FrK3Br4 (Cmmm); DFT-HSE06; computed smallest direct gap 5.181 eV